When CaSeO4 (P21/c) is calculated with r²SCAN, the hull distance is 31 meV atom⁻¹, the E$_{coh}$ per atom is 4.45 eV atom⁻¹ and the theoretical density is 3.55 g/cc. Measurements on CaSeO4 (tetragonal, I41/a) find a density of 3.93 g/cm³. When MgHg$_4$S$_5$ (P3m1) is calculated with r2SCAN+rVV10, the hull distance is 52 meV atom⁻¹, the E$_{coh}$ per atom is 2.50 eV atom⁻¹, the theoretical density is 6.56 g/cc and the E$_{form}$ (SOC) is -0.491 eV atom⁻¹. We ran r2SCAN+rVV10 on Fr$_4$NpO$_5$ (I4) and found that its hull distance is 0.0 meV atom⁻¹, its theoretical density is 8.11 g/cc and its E$_{form}$ (SOC) is -2.280 eV atom⁻¹. We ran r²SCAN on Li$_4$VO$_4$F (Cc) and found that its hull distance is 41 meV atom⁻¹, its E$_{coh}$ per atom is 4.96 eV atom⁻¹ and its theoretical density is 2.44 g/cc. When orthorhombic H5LuOs (Cmcm, no. 63) is calculated with r²SCAN, the hull distance is 0.0 meV atom⁻¹, the E$_{coh}$ per atom is 3.90 eV atom⁻¹, the theoretical density is 10.58 g/cc and the E$_{form}$ (SOC) is -0.444 eV atom⁻¹. We ran r2SCAN+U on BiNiF5 (C2/c) and found that its hull distance is 68 meV atom⁻¹, its theoretical density is 5.65 g/cc and its E$_{form}$ (SOC) is -2.335 eV atom⁻¹. We ran r²SCAN on YP3O9 (C2221) and found that its hull distance is 11 meV atom⁻¹, its E$_{coh}$ per atom is 5.79 eV atom⁻¹ and its theoretical density is 3.29 g/cc. We ran r²SCAN on Hf$_3$Ni$_4$Sb$_2$As$_2$ (I$\bar{4}$2m) and found that its hull distance is 49 meV atom⁻¹, its E$_{coh}$ per atom is 5.09 eV atom⁻¹, its theoretical density is 9.51 g/cc and its E$_{form}$ (SOC) is -0.681 eV atom⁻¹. We ran r²SCAN on NaLi$_2$YSb$_2$ (P$\bar{3}$m1) and found that its hull distance is 0.0 meV atom⁻¹, its E$_{coh}$ per atom is 3.18 eV atom⁻¹, its theoretical density is 4.48 g/cc and its E$_{form}$ (SOC) is -0.937 eV atom⁻¹. We ran r²SCAN on K$_3$Cd$_2$ZnF$_9$ (P$\bar{3}$m1) and found that its hull distance is 18 meV atom⁻¹, its E$_{coh}$ per atom is 3.67 eV atom⁻¹ and its theoretical density is 4.12 g/cc. We ran r2SCAN+rVV10 on C$_{19}$H$_{15}$ClN$_2$O (P$\bar{1}$) and found that its hull distance is 274 meV atom⁻¹, its E$_{coh}$ per atom is 5.15 eV atom⁻¹ and its theoretical density is 1.47 g/cc. When KCmCl4 (P-1) is calculated with r2SCAN+rVV10, the hull distance is 28 meV atom⁻¹, the E$_{coh}$ per atom is 4.25 eV atom⁻¹, the theoretical density is 4.26 g/cc, the net magnetic moment is 0.00 μB per formula unit and the E$_{form}$ (SOC) is -2.513 eV atom⁻¹.